## ZnAl2S4 [Fd-3m]
WC results
volume of the unit cell (56 atoms): 994.7 Å³

## Hg3ZnS2Se2 [Fmm2]
PET-OMat-S (machine-learned potential) results
volume of the conventional unit cell: 861.5 Å³
number of atoms in the cell: 32
volume per atom: 26.92 Å³

## gold [Fm-3m]
DFT (r2SCAN) results
volume of the unit cell: 70.14 Å³
number of atoms in the cell: 4
volume per atom: 17.53 Å³

## Ni2CoTa [I-4m2]
DFT (PBEsol) results
unit cell volume: 94.68 Å³
number of formula units Z: 2

## Cu3CoW4Nb4Ti4 [P-43m]
DFT (PBEsol) results
volume of the conventional unit cell (Z = 1): 242.3 Å³

## Zr3SOSe3Te [Cm]
rev-vdW-DF2 results
unit cell volume (18 atoms): 447.3 Å³

## Al3InMg2O8 [Cm]
SevenNet-0 (machine-learned potential) results
conventional cell volume: 301.1 Å³
number of formula units Z: 2

## germanium [Cmcm]
optB88-vdW results
volume of the conventional unit cell (4 atoms): 84.76 Å³

## silicon disulfide [P42/nmc]
HSE06+D3(BJ) results
unit cell volume (Z = 2): 120.1 Å³

## Zr2GeSiO8 [I-4]
AM05 results
conventional cell volume: 244.1 Å³
number of atoms in the cell: 24

## PaFr3Se4 [Cmmm]
r2SCAN+rVV10 results
volume of the unit cell (16 atoms): 646.9 Å³

## Hg2SnGeAs4 [I-4]
BEEF-vdW results
conventional cell volume: 462.9 Å³
number of formula units Z: 2

## AlN2O6F [P21/c]
r2SCAN+rVV10 results
volume of the unit cell (Z = 2): 233.8 Å³
volume per atom: 11.69 Å³

## FeWMg2 [P4/nmm]
DFT (r2SCAN) results
conventional cell volume: 1458 Å³
number of formula units Z: 20

## MgCd2WN4 [I-42m]
DFT (PBEsol) results
unit cell volume (Z = 2): 229.7 Å³

## InIr8Y3 [R3m]
DFT (r2SCAN) results
cell volume (hexagonal axes, Z = 3): 635.4 Å³

## NaLiCa4Sb2O2 [Pmm2]
r2SCAN+rVV10 results
unit cell volume: 217.4 Å³
number of formula units Z: 1
volume per atom: 21.74 Å³

## CoGeSi [F-43m]
MACE-MPA-0 (machine-learned potential) results
cell volume V (12 atoms): 168.3 Å³

## AlPrBaO4 [Fmm2]
DFT (PBEsol) results
unit cell volume: 364.3 Å³
number of formula units Z: 4
volume per atom: 13.01 Å³

## Sc6CoSb2 [P-62m]
DFT (PBEsol) results
unit cell volume: 189.4 Å³
number of atoms in the cell: 9
volume per atom: 21.04 Å³

## Zn2AgPd [Fm-3m]
DFT (r2SCAN) results
unit cell volume (16 atoms): 234.6 Å³

## Sn2HfSe6 [R-3]
rev-vdW-DF2 results
conventional cell volume (hexagonal axes): 706.5 Å³
number of formula units Z: 3
volume per atom: 26.17 Å³

## In2Na2GeSe6 [Cc]
r2SCAN+rVV10 results
unit cell volume (Z = 4): 1250 Å³

## Sn3Pt2Y2 [P-1]
DFT (PBEsol) results
unit-cell volume (7 atoms): 153.6 Å³
volume per atom: 21.94 Å³